Computed values

formula & symmetry & theory & unit-cell volume [Å³] & number of formula units Z & volume per atom [Å³] \\
\hline
triclinic GaSbSSe$_{3}$ & P1, #1 & DFT-PBEsol & 162.5 & 1 & 27.08 \\